{"compound": "Ni3GeSe4", "space_group": "I-42m", "system": "(100) surface, 8.1 Å film", "method": "MACE-MPA-0 (machine-learned potential)", "surface energy [J/m²]": 0.63}